[DFT-r2SCAN] orthorhombic TaMnAl (Imma, #74): net magnetic moment μ = 0.0 μ_B/atom
[DFT-r2SCAN] monoclinic FePd8Cu2 (C2/m, #12), +2% biaxial strain in (001), no Poisson relaxation: net magnetic moment μ = 0.5 μ_B/atom
[r2SCAN+rVV10] monoclinic GeSi2Se6 (P2_1/c, #14): net magnetic moment μ = 0.0 μ_B/atom
[r2SCAN+rVV10] trigonal NiCoMoS4 (P3m1, #156): net magnetic moment μ = 0.0 μ_B/atom
[DFT-r2SCAN] CuCrHfS4 (P2/m): net magnetic moment μ = 0.0 μ_B/atom
[DFT-r2SCAN] tetragonal Zn2Os2O7 (I4_122, #98): net magnetic moment μ = 0.0 μ_B/atom
[DFT-PBEsol] monoclinic CoPt3Ni2 (C2/m, #12), (100) facet, 19.4-Å-thick slab: net magnetic moment μ = 0.7 μ_B/atom
[r2SCAN+U] tetragonal NaMnScF6 (P4_2nm, #102): net magnetic moment μ = 0.6 μ_B/atom